First-principles data

| formula | symmetry | functional | result |
|---|---|---|---|
| Ca2SnHfO6 | P4mm, No. 99 | MACE-MPA-0 (machine-learned potential) | unit cell volume 139.2 Å³; number of atoms in the cell 10 |
| NiCoSn2O6 | R-3, No. 148 | r²SCAN+U | cell volume V (hexagonal axes) 677.4 Å³; number of atoms in the cell 60; volume per atom 11.29 Å³ |
| SrZnSi2N4 | I-4, No. 82 | PET-MAD-S 1.6 (machine-learned potential) | unit cell volume (Z = 2) 189.0 Å³ |
| RuCo2NiSi8 | C2/m, No. 12 | DFT-PBEsol | volume of the unit cell 315.5 Å³; number of atoms in the cell 24 |
| Mo4S2Te5Se | Pm, No. 6 | r²SCAN+rVV10 | unit cell volume 278.6 Å³; number of atoms in the cell 12; volume per atom 23.22 Å³ |
| Y6Ag5 | Immm | DFT-r2SCAN | volume of the conventional unit cell 559.2 Å³; number of formula units Z 2 |
| EuMg5As4 | P-3m1, No. 164 | DFT-r2SCAN | conventional cell volume (Z = 1) 226.9 Å³ |
| Ta2C | P-31m | DFT-r2SCAN | unit-cell volume (Z = 3) 124.1 Å³ |
| LiBaBiTeO6 | F-43m | SevenNet-l3i5 (machine-learned potential) | cell volume V 525.1 Å³; number of formula units Z 4 |
| WVRu6 | P-6m2, No. 187 | DFT-PBEsol | volume of the unit cell (8 atoms) 108.7 Å³; volume per atom 13.59 Å³ |
| FeTi2TaO8 | Pmma, No. 51 | r²SCAN+U | conventional cell volume (Z = 2) 288.5 Å³ |
| Ba3PbO5 | P-43m, No. 215 | MACE-MPA-0 (machine-learned potential) | unit-cell volume (9 atoms) 198.0 Å³ |
| Hf3TiGa4Sb4 | I4mm, No. 107 | DFT-PBEsol | cell volume V 484.2 Å³; number of formula units Z 2 |
| Ir3Pt | Pm-3m, No. 221 | DFT-PBEsol | unit-cell volume (4 atoms) 57.08 Å³ |
| ilmenite-type MgSnO3 | R-3 | rigid-ion Morse (force field) | volume of the unit cell (hexagonal axes) 343.6 Å³; number of formula units Z 6; volume per atom 11.45 Å³ |
| CuGeAsS | Pca21, No. 29 | DFT-HSE06 | volume of the conventional unit cell 325.8 Å³; number of formula units Z 4 |